First-principles data

Q: What does PBE give for cubic titanium aluminum boride (Ti₃AlB) (space group Pm3̄m, No. 221)?
A: The unit cell volume (Z = 1) is 77.82 Å³.

Task: estimate the rigid-ion Morse (force field) result for orthorhombic barium titanium tin oxide (Ba₂TiSnO₆) (space group Pmm2, No. 25) (remark: doubtful).
Answer: unit cell volume 134.4 Å³, number of atoms in the cell 10 and volume per atom 13.44 Å³

Task: estimate the r2SCAN result for Nb6Ni7 (space group R-3m).
Answer: unit cell volume (hexagonal axes, Z = 3) 534.7 Å³

Task: estimate the HSE06 result for monoclinic lanthanum molybdenum tungsten nitride (La₂MoWN₆) (space group Pm, No. 6).
Answer: unit cell volume 130.4 Å³ and number of formula units Z 1

Q: What does r2SCAN give for tetragonal intermetallic PdPtCu₄Zn₆ (space group I4/mmm, No. 139)?
A: The unit cell volume is 311.8 Å³, the number of formula units Z is 2 and the volume per atom is 12.99 Å³.

Task: estimate the PBE result for rhombohedral cesium thorium protactinium arsenide (CsTh₂Pa₂As₅) (space group R3̄m, No. 166).
Answer: unit cell volume (hexagonal axes, Z = 3) 875.7 Å³

Q: What does SevenNet-0 (machine-learned potential) give for orthorhombic intermetallic TiNb₂ (space group Cmcm, No. 63) (remark: doubtful: it relaxed to a cell whose proportions differ from the given one's by over 8%)?
A: The unit cell volume (12 atoms) is 213.8 Å³.

Task: estimate the r2SCAN result for orthorhombic zirconium nickel silicide (ZrNiSi₃) (space group Cmmm, No. 65).
Answer: unit cell volume (Z = 4) 299.0 Å³

Q: What does r2SCAN give for orthorhombic intermetallic TcAl₆ (space group Cmcm, No. 63)?
A: The unit cell volume is 444.9 Å³, the number of atoms in the cell is 28 and the volume per atom is 15.89 Å³.

Q: What does PBE give for monoclinic Ni₇Si₂P₁₀ (space group C2/m, No. 12)?
A: The unit cell volume (Z = 2) is 516.4 Å³.

Task: estimate the PBEsol0 result for monoclinic Bi₂AsSeS (space group C2/m, No. 12).
Answer: unit cell volume 519.0 Å³, number of formula units Z 4 and volume per atom 25.95 Å³

Task: estimate the HSE06 result for monoclinic yttrium manganese gallium boride (Y₂Mn₂Ga₂B) (space group C2/m, No. 12).
Answer: unit cell volume 233.2 Å³ and number of formula units Z 2

Task: estimate the vdW-DF3-opt1 result for NiAs-type magnesium telluride (space group P6₃/mmc, No. 194).
Answer: unit cell volume 103.7 Å³, number of atoms in the cell 4 and volume per atom 25.92 Å³

Q: What does r2SCAN give for orthorhombic Th₂CmO₆ (space group Immm, No. 71)?
A: The unit cell volume is 254.9 Å³, the number of atoms in the cell is 18 and the volume per atom is 14.16 Å³.

Q: What does r2SCAN give for tetragonal intermetallic Zr₂Ni₂Bi (space group P4/mbm, No. 127)?
A: The unit cell volume (Z = 2) is 178.7 Å³.

Q: What does r2SCAN give for orthorhombic intermetallic MgRuSn (space group Imma, No. 74)?
A: The unit cell volume (12 atoms) is 241.6 Å³ and the volume per atom is 20.13 Å³.

Q: What does HSE06 give for tetragonal BeAg₂GeS₄ (space group I4̄, No. 82)?
A: The unit cell volume (Z = 2) is 317.0 Å³ and the volume per atom is 19.81 Å³.

Task: estimate the rVV10 result for HfSnTe3S (space group P-1) (remark: doubtful: it relaxed to a cell whose proportions differ from the given one's by over 8%).
Answer: unit cell volume (Z = 2) 376.6 Å³ and volume per atom 31.38 Å³

Q: What does r2SCAN give for YAuO2 (space group R-3m)?
A: The unit cell volume (hexagonal axes, Z = 3) is 198.0 Å³.

Q: What does r2SCAN+rVV10 give for cubic sodium copper titanium telluride (NaCu₃TiTe₄) (space group P4̄3m, No. 215)?
A: The unit cell volume is 240.5 Å³, the number of atoms in the cell is 9 and the volume per atom is 26.72 Å³.

Q: What does r2SCAN give for hexagonal Ba₃Ta₆Si₄O₂₆ (space group P6̄2m, No. 189)?
A: The unit cell volume (39 atoms) is 546.8 Å³.

Task: estimate the PET-OMat-S (machine-learned potential) result for monoclinic intermetallic IrNiCu₃Al₅ (space group Cm, No. 8).
Answer: unit cell volume 280.7 Å³ and number of atoms in the cell 20

Task: estimate the PBEsol result for Zn5SSe2Te2 (space group R3m).
Answer: unit cell volume (hexagonal axes) 716.0 Å³ and number of formula units Z 3

Q: What does r2SCAN+U give for tetragonal Rb₂VCl₄F (space group P4/mmm, No. 123)?
A: The unit cell volume is 226.6 Å³ and the number of atoms in the cell is 8.

Q: What does PBEsol give for cubic ScB₃N₄ (space group P4̄3m, No. 215)?
A: The unit cell volume (Z = 1) is 61.81 Å³.

Q: What does MACE-MPA-0 (machine-learned potential) give for rhombohedral aluminum germanide (Al₆Ge₅) (space group R3̄c, No. 167)?
A: The unit cell volume (hexagonal axes, 66 atoms) is 1367 Å³.

Task: estimate the PBEsol result for orthorhombic intermetallic Ir₄Rh₃ (space group Fmmm, No. 69).
Answer: unit cell volume 386.9 Å³ and number of formula units Z 4

Task: estimate the PET-OMat-S (machine-learned potential) result for rhombohedral CaAl₄As₄Se (space group R3m, No. 160).
Answer: unit cell volume (hexagonal axes) 763.7 Å³ and number of atoms in the cell 30

Q: What does r2SCAN+rVV10 give for Na2BaTa2O7 (space group I4/mmm)?
A: The unit cell volume (Z = 2) is 324.5 Å³.

Task: estimate the SevenNet-0 (machine-learned potential) result for CuGeAsS (space group R3m).
Answer: unit cell volume (hexagonal axes, 12 atoms) 246.0 Å³ and volume per atom 20.50 Å³

Q: What does HSE06 give for Zn2OS (space group I-42d)?
A: The unit cell volume is 247.2 Å³, the number of formula units Z is 4 and the volume per atom is 15.45 Å³.

Q: What does HISS give for monoclinic magnesium mercury zinc selenide (MgHgZnSe₃) (space group Cm, No. 8)?
A: The unit cell volume (Z = 2) is 309.1 Å³.